{"formula": "OsAs12O20", "sg": "I23", "xc": "r2SCAN, averaged at 300 K, over all directions", "direction-averaged hole mass [m_0]": 4.80}
{"formula": "CsPrTe2", "sg": "R-3m", "xc": "r2SCAN+rVV10, without spin-orbit coupling, averaged at 300 K, over all directions", "direction-averaged hole mass [m_0]": 0.57}